[r2SCAN] ZnAlON in P3m1: unit cell volume (Z = 1) = 43.84 Å³